Formula, Symmetry, System, Functional, Remark, Result
orthorhombic Y₃AuC, #62, -, r2SCAN, -, N(EF) 0.75 per eV per atom
monoclinic Pb₂Zr₃S₈, #12, -, r2SCAN+rVV10, -, energy above the convex hull 35 meV atom⁻¹; cohesive energy 5.18 eV/atom; ρ_calc 4.79 g/cm³; formation energy with SOC -1.390 eV/atom
HfTaFe, I4mm, -, r2SCAN, -, "volume dependence of the magnetic moment, ∂ln m/∂ln V 2.43; bulk modulus B 160 GPa"
orthorhombic AlCrO₄, #65, -, r2SCAN+U, -, Cr quadrupolar coupling constant CQ (absolute value) 11.8 MHz; highest NQR transition frequency for Cr 6.15 MHz
monoclinic ordered Mg₀.₅Cd₀.₅Te, #6, -, PBEsol, doubtful, mean high-frequency relative permittivity 6.803; static refractive index n(0) averaged over directions 2.608
Cs2Pb2ICl5, Amm2, -, r2SCAN shifted to the HSE06 gap+SOC, -, refractive index for 589 nm light polarised parallel to the a-axis 2.13; refractive index for 589 nm light polarised parallel to the b-axis 2.36; refractive index for 589 nm light polarised parallel to the c-axis 2.06
trigonal Ta₃MoGa₂C₂, #156, -, r2SCAN, -, ε2^inter(3 eV) 18; ε2^inter(5 eV) 8.8
Ba6ZrO8, Fm-3m, -, r2SCAN+D3(BJ), -, mean high-frequency relative permittivity 3.680; static refractive index n(0) averaged over directions 1.918; signed birefringence (nε − nω) 0.000
monoclinic SnMoSe₄, #8, at p = 2 GPa, rev-vdW-DF2, -, volume 22 A^3/atom
monoclinic FeB₂P₃O₁₂, #5, -, r2SCAN+U, -, formation enthalpy -2.4 eV/atom
BiScO₃(010) on InGaAs₂(112) [zincblende (110)], -, -, r2SCAN+rVV10, -, minimum interfacial distance 1.83 Å
hexagonal TaNiIr, #194, -, r2SCAN, -, elastic stiffness constant C11 464 GPa; elastic stiffness constant C12 278 GPa; elastic stiffness constant C13 140 GPa; elastic stiffness constant C33 572 GPa; elastic stiffness constant C44 84.2 GPa